{"compound": "AlScZnS4", "space_group": "Imma", "method": "DFT-r2SCAN", "V/N [Å3/atom]": 19.4}